Calculated properties

Q: What does r²SCAN give for AsB2In5Sb6 [R3m, rhombohedral]?
A: The unit-cell volume (hexagonal axes, Z = 3) is 1230 Å³ and the volume per atom is 29.28 Å³.

Q: What does GGA-PBEsol give for ordered Ge0.5Si0.5O2 [Pmn2_1, orthorhombic]?
A: The volume of the conventional unit cell is 103.6 Å³ and the number of atoms in the cell is 12.